Calculated properties

* CdAlSbTe [R3m], Al vacancy, in the growth that favours it most: r²SCAN+rVV10 with HSE06 band edges (remark: further charges may be stable) ΔHf (EF = E_VBM + Eg/2) 2.19 eV
* TiSn3O8 [Immm], Sb on Sn's site, site 2b at 0 0.5 0.5: DD-RSH-CAM (remark: further charges may be stable) 0–0 transition energy for hole capture starting from charge state 0 3.57 eV, relaxation energy E_rel (hole capture, initial charge 0) 0.97 eV, mean phonon energy ħω for hole capture at q = 0 79 meV, lower bound on the HR factor for hole capture at charge 0 12.3, classical barrier ΔEb for non-radiative hole capture in the 0 charge state 1.76 eV, peak photon energy emitted if hole capture by the 0 charge state is radiative 2.61 eV
* La2MgIrO6 [P2_1/c], (010) face, a half layer of O termination above a half layer of O, La, O, MgIr, O, La and 2 O, from the bulk band edges: r²SCAN surface ionization energy 4.4 eV
* Y3N2 [R-3m]: r²SCAN+rVV10 (remark: the magnetic order is undecided) magnetic moment 0.0 μ_B/atom
* CoIr5 [C2/m]: r²SCAN Vzz(Co) 2.12 ×10²¹ V/m², size of the Co NMR quadrupolar coupling CQ 21.6 MHz, highest NQR transition frequency for Co 4.62 MHz
* B2S2O9 [C2], (001) face, O termination above SO, from the bulk band edges: r²SCAN+rVV10 surface electron affinity (EA) 2.2 eV
* Rb2LiCaI5 [Cmc2_1]: r²SCAN+rVV10 energy above hull (E_hull) 4 meV atom⁻¹, cohesion energy 3.11 eV/atom, density 3.94 g cm⁻³, E_form (SOC) -1.680 eV/atom
* BaSnSeS [P6_3mc]: r²SCAN+rVV10 mean Bader basin volume V_Bader of Ba 28.9 Å^3, mean Bader basin volume V_Bader of Sn 27.5 Å^3, mean Bader basin volume V_Bader of Se 39.7 Å^3, mean Bader basin volume V_Bader of S 35.0 Å^3